Computed values

Sr2BiGaO6 (space group I4/m) by r2SCAN shifted to the HSE06 gap → ordinary refractive index at 589 nm 2.40, n (E ∥ c, λ = 589 nm) 2.35
CuAlBr4 (space group P-42c), thulium-for-copper substitution, in equilibrium with the phases into which the crystal would decompose by r2SCAN+rVV10 with HSE06 band edges → formation energy at the VBM for charge state +2 1.28 eV, formation energy at the VBM for charge state +1 2.95 eV, formation energy at the VBM for charge state 0 4.86 eV, formation energy at the VBM for charge state -1 8.69 eV, formation energy at the VBM for charge state -2 12.11 eV
Hf6CrTe2 (space group P-62m) by r2SCAN meta-GGA → number of electrons in occupied 5p states per Te atom 4.1, tellurium 5p band centre (filled states only, Fermi level at zero) -5.48 eV
monolayer ZrSe2 on 1T-TaS2 by r2SCAN+rVV10 → work per unit area to rigidly separate the interface 0.275 J/m2, interfacial separation d_int 3.26 Å, WF of the contact 5.18 eV
ZnSe (space group R3m), holes by HSE06 + spin-orbit coupling → max. power factor/τ (T = 300 K) 5.5 ×10¹⁰ W/(m K² s), max. power factor/τ (T = 600 K) 14 ×10¹⁰ W/(m K² s)
SrSn2S4 (space group Pnma) by r2SCAN+rVV10 → number of electrons in occupied 5s states per Sn atom 1.5, Sn 5s-band center vs. VBM (occupied states) -6.42 eV, number of electrons in occupied 5p states per Sn atom 1.7, number of electrons in occupied 3p states per S atom 4.8, S 3p-band center vs. VBM (occupied states) -2.62 eV
BaSrNi6 (space group R-3m), at 2 GPa by MS1 → DOS within ~0.2 eV of EF 0.799 states/eV per atom
Y6GeS4 (space group Cmcm) by HSE06 hybrid DFT → calculated band gap Eg 0.0 eV
Mo3Sb2Te3 (space group C2/m) by r2SCAN+rVV10 → average volume per atom 28 Å³ per atom
Sr2Pd2Pt (space group Immm) by r2SCAN meta-GGA → unscreened intraband plasma energy 3.01 eV, smallest eigenvalue of the unscreened plasma frequency tensor 2.33 eV, ħω of the lowest plasmon 6.87 eV, percentage of solar radiation absorbed by an opaque slab 51 %, fraction of daylight transmitted by a 10-nm-thick film 35 %, width of the photon-energy range with hyperbolic dispersion 0.00 eV
Y2AuSn (space group Amm2) by r2SCAN meta-GGA → shortest Au–Sn bond length 2.93 Å, shortest Y–Au bond length 2.99 Å
4H-SiC (space group P63mc), phosphorus-for-silicon substitution complexed with oxygen at an interstitial site by r2SCAN meta-GGA (remark: at or just beyond a band edge in HSE06) → E(2+/+) - E_VBM -0.32 eV